Crystal	Space group	System	Theory	Remark	Result
hexagonal La2O3	P-3m1	N on O's site next to interstitial H	DFT (r2SCAN)	the host may rearrange around N_O–H_i(+2); the host may rearrange around N_O(+1)	binding energy (positive if they attract) (N_O(+1) + H_i(+1) → N_O–H_i(+2)) 0.53 eV
alpha-quartz silicon dioxide	-	F at an interstitial site paired with Mg on the Si site	PBE0	Mg_Si–F_i(0) can rearrange into a lower defect; Mg_Si–F_i can rearrange into a lower defect; the host may rearrange around Mg_Si(0); F_i can rearrange into a lower defect	binding energy (positive if they attract) (Mg_Si(0) + F_i(0) → Mg_Si–F_i(0)) 1.45 eV